First-principles data

rhombohedral HgK₄As₂ [R-3m] by PBE -> energy of formation -0.46 eV per atom
trigonal TlPdBa₂ [P-3m1] by r2SCAN -> energy of formation -0.46 eV per atom
orthorhombic TaCu₂TlS₄ [Ama2] by r²SCAN+rVV10 -> energy of formation -0.74 eV per atom
monoclinic PtNiCo₄ [C2/m] by r2SCAN -> energy of formation -0.02 eV per atom